GGA-PBE predicts that Bi₂SnRb₂ (space group Ibam) has a mean atomic volume of 47.7 Å3/atom.